DFT results

We ran r2SCAN+rVV10 on KIBr in I4/mmm and found that its hole eff. mass (ab plane) is 1.2 m₀ and its effective mass of holes in the c direction is 18 m₀.
We ran r2SCAN+rVV10 on K2HgNpCl6 in R3 and found that its hole eff. mass (ab plane) is 5.7 m₀ and its effective mass of holes in the c direction is 3.7 m₀.
When K4PtAs2 in R-3m is calculated with r2SCAN+rVV10, the hole eff. mass (ab plane) is 2.0 m₀ and the effective mass of holes in the c direction is 7.8 m₀.
When GaVF4 in C2/c is calculated with r2SCAN+U, the hole effective mass m_h* at 5° from [001] is 4.0 m₀, the hole effective mass along [010] is 4.4 m₀ and the hole mass 5° off the bc-plane normal is 24 m₀.
We ran r2SCAN+rVV10 on BiI2F in Immm and found that its a-axis hole effective mass is 0.62 m₀, its hole effective mass along [010] is 1.7 m₀ and its effective mass of holes in the c direction is 2.7 m₀.
We ran r2SCAN+rVV10 on BaSrMnTe3 in Pnma and found that its effective mass of holes in the c direction is 1.0 m₀, its a-axis hole effective mass is 1.7 m₀ and its hole effective mass along [010] is 4.5 m₀.
When Li2Ba2NpS5 in C2/m is calculated with DFT (r2SCAN), the hole effective mass along [010] is 3.2 m₀, the valence-band hole effective mass at an angle of 3° to the reciprocal axis c* is 7.0 m₀ and the valence-band hole effective mass at an angle of 3° to a is 17 m₀.
When BaSr(SO3)2 in C2/c is calculated with DFT (r2SCAN), the valence-band hole effective mass at an angle of 18° to a is 1.7 m₀, the valence-band hole effective mass at an angle of 18° to the reciprocal axis c* is 3.5 m₀ and the hole effective mass along [010] is 34 m₀.
When KPd2(PO4)3 in R-3 is calculated with DFT (r2SCAN), the hole eff. mass (ab plane) is 5.5 m₀ and the effective mass of holes in the c direction is 7.4 m₀.
When SrLaCoFeO6 in Cm is calculated with r2SCAN+U, the hole effective mass m_h* at 17° from [001] is 0.43 m₀, the hole mass 17° off the bc-plane normal is 0.47 m₀ and the hole effective mass along [010] is 0.50 m₀.
We ran r2SCAN+rVV10 on Tl3La2BiSe6 in C2/m and found that its hole effective mass m_h* at 4° from [001] is 0.37 m₀, its hole mass 4° off the bc-plane normal is 0.53 m₀ and its hole effective mass along [010] is 0.59 m₀.
When BaH2I in Amm2 is calculated with r2SCAN+rVV10, the effective mass of holes in the c direction is 0.73 m₀, the a-axis hole effective mass is 2.3 m₀ and the hole effective mass along [010] is 2.8 m₀.
We ran r2SCAN+U on Na2FeTcF8 in Cmmm and found that its effective mass of holes in the c direction is 26 m₀.
We ran DFT (r2SCAN) on K2Cu2HfSe4 in C2/m and found that its hole effective mass along [010] is 0.28 m₀, its a-axis hole effective mass is 1.1 m₀ and its hole effective mass perpendicular to the ab plane is 39 m₀.
When CsCuZrSeS2 in Cmcm is calculated with r2SCAN+rVV10, the a-axis hole effective mass is 0.26 m₀, the effective mass of holes in the c direction is 0.62 m₀ and the hole effective mass along [010] is 21 m₀.
We ran r2SCAN+rVV10 on ZnF6 in P-1 and found that its a-axis hole effective mass is 1.1 m₀.
We ran r2SCAN+rVV10 on C15H16INO in P-1 and found that its effective mass of holes at 14° to the ac-plane normal is 6.1 m₀, its effective hole mass 23° away from the [1−1−1] direction is 8.6 m₀ and its effective hole mass 8° away from the [101] direction is 34 m₀.
We ran r2SCAN+rVV10 on CeNBr in P4/nmm and found that its hole eff. mass (ab plane) is 1.4 m₀ and its effective mass of holes in the c direction is 11 m₀.
When LiRhCl4 in P2/m is calculated with r2SCAN+rVV10, the hole effective mass along [010] is 1.7 m₀, the valence-band hole effective mass at an angle of 4° to the reciprocal axis c* is 3.3 m₀ and the valence-band hole effective mass at an angle of 4° to a is 6.5 m₀.
When Rb3VBr7 in Cm is calculated with r2SCAN+U+rVV10, the valence-band hole effective mass at an angle of 6° to a is 2.1 m₀, the hole effective mass along [010] is 2.8 m₀ and the valence-band hole effective mass at an angle of 6° to the reciprocal axis c* is 7.6 m₀.
When LiHf(CO3)(PO4) in Pmn2_1 is calculated with DFT (r2SCAN), the a-axis hole effective mass is 7.2 m₀ and the effective mass of holes in the c direction is 25 m₀.
When DyHoMgS4 in Imma is calculated with DFT (r2SCAN), the hole effective mass along [010] is 1.2 m₀, the effective mass of holes in the c direction is 1.2 m₀ and the a-axis hole effective mass is 1.3 m₀.
We ran r2SCAN+U+rVV10 on HgMn5Cl12 in C2/m and found that its a-axis hole effective mass is 2.2 m₀ and its hole effective mass along [010] is 2.2 m₀.
When Mn3In2Cl8 in C2/m is calculated with r2SCAN+U+rVV10, the hole mass 11° off the bc-plane normal is 1.7 m₀, the hole effective mass along [010] is 3.7 m₀ and the hole effective mass m_h* at 11° from [001] is 4.1 m₀.